First-principles data

HSE06 with spin-orbit coupling run on LiIn5Se4S4 in P-42m finished: calculated electronic band gap = 2.0 eV
r2SCAN+rVV10 run on CdSiBr6 in R-3 finished: E_form = -0.9 eV atom⁻¹
DFT-r2SCAN run on RhIr2Zn5 in I4/mmm finished: ρ × λ (worst axis) = 21.3 ×10⁻¹⁶ Ω m²
HSE06 + SOC run on MgB2C2 in Pnnm, electrons finished: Seebeck coefficient (1e+18 cm⁻³ doping, 600 K) = -676 μV/K, Seebeck coefficient (1e+19 cm⁻³ doping, 600 K) = -478 μV/K, Seebeck coefficient (1e+20 cm⁻³ doping, 600 K) = -286 μV/K, Seebeck coefficient (1e+21 cm⁻³ doping, 600 K) = -136 μV/K
DFT-r2SCAN run on ZrMo2O8 in Pmn21 finished: electronic dielectric constant = 3.46, lattice contribution to the permittivity ε_latt = 8.35, RI = 1.86, birefringence δ = 0.065, optical reflectivity at photon energies below Eg = 0.091, αel = 21.5 Å³ per formula unit
r2SCAN+rVV10 run on fcc Au(110) grown on orthorhombic La2TiO5(100) (remark: this method failed a lab check: work of separation) finished: work of separation (WoS) = 1.18 J m-2
r2SCAN+rVV10 run on C4H11BBrF4N in P21/m finished: occupation n_2p per C atom = 3.1, barycentre of the filled part of the C 2p band referenced to the valence band edge Ev = -4.41 eV, occupation n_1s per H atom = 0.7, barycentre of the filled part of the H 1s band referenced to the valence band edge Ev = -4.81 eV, occupation n_2p per B atom = 0.8, barycentre of the filled part of the B 2p band referenced to the valence band edge Ev = -5.72 eV
DFT-r2SCAN run on La6Ni6P17 (100) in I-43m, top layer 2 P, then La4Ni4P finished: vacuum work function = 3.8 eV
r2SCAN+U shifted to the HSE06 gap run on Li2TiV2O6 in P-1 finished: n(589 nm) at 31° from the b axis = 1.97, refractive index for 589 nm light polarised at an angle of 18° to the a-axis = 2.27, n (λ = 589 nm, E at 54° to c) = 2.52
r2SCAN, from the optical spectrum run on Y2Co2Zn in Immm finished: Drude plasma energy ħω_p = 3.75 eV
r2SCAN+rVV10 run on Pb5SnS6 in C2/m finished: mean net atomic charge of Pb from Bader analysis = 1.05 e, mean net atomic charge of Sn from Bader analysis = 1.08 e, mean net atomic charge of S from Bader analysis = -1.05 e
DFT-r2SCAN run on Lu(SeO3)F in P21/m finished: mean net atomic charge of Lu from Bader analysis = 2.33 e, mean net atomic charge of Se from Bader analysis = 2.11 e, mean net atomic charge of O from Bader analysis = -1.21 e, mean net atomic charge of F from Bader analysis = -0.81 e
SevenNet-0 (machine-learned potential) run on CoCu4Al5 in C2/m finished: softest optical mode frequency at q = 0 (negative if unstable) = 71.92 cm^-1
DFT-r2SCAN run on Pd3CrS4 in P-43m finished: spectral position of the reflectivity minimum = 580 nm, R at the reflectance dip = 32 %
DFT-PBEsol run on Ge4SSe2Te in R3m (remark: doubtful: it relaxed to a cell whose proportions differ from the given one's by over 8%) finished: me* = 0.14 m₀
DFT-r2SCAN run on Ca3MgZn in Cmcm finished: hyperbolic bandwidth = 0.00 eV, ⟨ε2^inter⟩ (800–2500 nm) = 22
r2SCAN+rVV10 run on C9H9ClO in Fdd2 finished: mean net atomic charge of C from Bader analysis = 0.10 e, mean net atomic charge of H from Bader analysis = 0.06 e, mean net atomic charge of O from Bader analysis = -1.21 e, mean net atomic charge of Cl from Bader analysis = -0.25 e
DFT-HSE06 run on CdSiSb2, (110) film, about 9 Å thick (on the ordered crystal's own axes), with As for the outermost Sb finished: calculated electronic band gap = 0.9 eV
r2SCAN+rVV10 run on glassy HfYAlTiOx (Hf:Y:Al:Ti = 48:35:11:6) (remark: a learned potential made the glass) finished: clamped-ion relative permittivity = 4.14, static relative permittivity = 19.8
DFT-r2SCAN run on Sr2Cu3Si2 in C2/m finished: shortest Cu–Si distance = 2.42 angstrom, shortest Sr–Cu distance = 3.18 angstrom
r2SCAN+rVV10 run on C7H16ClN3SSn in P-1 finished: convex hull distance ΔE_hull = 181 meV per atom, atomization energy per atom = 4.08 eV atom⁻¹, ρ = 1.85 g cm⁻³, ΔHf (incl. SOC) = -0.167 eV atom⁻¹
DFT-r2SCAN run on HfSe in I41md finished: mean net atomic charge of Hf from Bader analysis = 1.37 e, mean net atomic charge of Se from Bader analysis = -1.37 e
r2SCAN+rVV10 run on C18H10F2N2O in P-1 finished: m*_DOS (electrons) = 7.2 m₀, effective density of states in the conduction band at 300 K = 4.9e+20 cm^-3, energy of the next conduction band above the lowest one = 0.06 eV, hole mass = 11 m₀, valence band DOS mass = 13 m₀, effective density of states in the valence band at 300 K = 1.1e+21 cm^-3
DFT-r2SCAN run on BaNi2Al in Pmmn finished: occupation n_5p per Ba atom = 6.0, mean energy of the filled barium 5p states measured from the Fermi level = -13.75 eV, occupation n_3d per Ni atom = 9.0, mean energy of the filled nickel 3d states measured from the Fermi level = -1.61 eV, occupation n_3p per Al atom = 2.7, mean energy of the filled aluminum 3p states measured from the Fermi level = -2.53 eV